Simulation summary

Calculations on mixed-valence perovskite CsAuI$_{3}$ with RPBE yield a conventional cell volume of 1074 Å³ and a number of formula units Z of 4. Calculations on CaGa$_{2}$Ge$_{2}$O$_{8}$ in P-1, No. 2 with DFT (r2SCAN) yield a conventional cell volume of 163.7 Å³ and a number of atoms in the cell of 13. Calculations on CaCu3Ge4O12 in Im-3 with DFT (r2SCAN) yield a cell volume V (Z = 2) of 376.1 Å³. Calculations on KCoCl3 in P63/mmc with DFT (PBEsol) yield a volume of the unit cell (10 atoms) of 228.8 Å³.